{"compound": "AlCu", "space_group": "P4/nmm", "method": "PET-OMat-S (machine-learned potential)", "cell volume [Å³]": 54.57, "number of formula units Z": 2}
{"compound": "Co3MnTa2", "space_group": "P6_3/mmc", "method": "r2SCAN", "unit cell volume [Å³]": 155.8, "number of formula units Z": 2}
{"compound": "CdGeTe2", "space_group": "R3m", "method": "r²SCAN+rVV10", "cell volume V (hexagonal axes) [Å³]": 395.5, "number of atoms in the cell": 12, "volume per atom [Å³]": 32.96}
{"compound": "TlEr3S", "space_group": "Pnma", "method": "r2SCAN", "volume of the conventional unit cell [Å³]": 499.2, "number of atoms in the cell": 20}
{"compound": "La3NTe", "space_group": "Pnma", "method": "r²SCAN+rVV10", "unit-cell volume [Å³]": 536.4, "number of atoms in the cell": 20}
{"compound": "MoCaN3", "space_group": "C2/m", "method": "r2SCAN", "unit cell volume (Z = 4) [Å³]": 279.2, "volume per atom [Å³]": 13.96}
{"compound": "Ni5Fe", "space_group": "Cmmm", "method": "PBEsol", "volume of the unit cell [Å³]": 126.1, "number of atoms in the cell": 12, "volume per atom [Å³]": 10.51}
{"compound": "SnCu2S3", "space_group": "Cmc2_1", "method": "PBEsol", "unit cell volume [Å³]": 468.9, "number of atoms in the cell": 24}
{"compound": "Ba2In2O5", "space_group": "Pmm2", "method": "PBE", "unit cell volume (Z = 1) [Å³]": 158.5}
{"compound": "IrSbP", "space_group": "P21/c", "method": "r2SCAN", "unit cell volume [Å³]": 223.8, "number of atoms in the cell": 12}
{"compound": "SrCa2Br6", "space_group": "Pbca", "method": "r²SCAN+rVV10", "conventional cell volume [Å³]": 2189, "number of atoms in the cell": 72}
{"compound": "CuPt2B2", "space_group": "P-3m1", "method": "r2SCAN", "unit-cell volume [Å³]": 60.50, "number of atoms in the cell": 5}
{"compound": "NiPt5GeSi5", "space_group": "Pm", "method": "PBE", "volume of the unit cell [Å³]": 175.5, "number of formula units Z": 1}
{"compound": "face-centered cubic Ni", "method": "revPBE", "cell volume V [Å³]": 44.45, "number of atoms in the cell": 4}
{"compound": "YCl3", "space_group": "C2/m", "method": "r²SCAN0", "unit cell volume [Å³]": 514.1, "number of formula units Z": 4}
{"compound": "PbF4", "space_group": "C2/c", "method": "r²SCAN+D3(BJ)", "cell volume V (Z = 4) [Å³]": 250.6}